First-principles data

r²SCAN+rVV10 run on In4Sb3As (space group P-43m), at 300 K finished: median free path (heat carriers) = 230 nm, median speed (heat carriers) = 1.9 km/s, median lifetime (heat carriers) = 130 ps
r2SCAN run on MgCdSi2As4 (space group I-4, tetragonal), T = 600 K finished: median free path (heat carriers) = 120 nm, median speed (heat carriers) = 2.5 km/s, median lifetime (heat carriers) = 38 ps
r²SCAN+rVV10 run on Nb(S2)(P2S6) (space group Cmce, orthorhombic), T = 300 K finished: median free path (heat carriers) = 28 nm, median speed (heat carriers) = 2.4 km/s, median lifetime (heat carriers) = 11 ps
r²SCAN+U run on SrNi2O4 (space group P21/m), at 600 K finished: median free path (heat carriers) = 6.7 nm, median speed (heat carriers) = 2.9 km/s, median lifetime (heat carriers) = 2.2 ps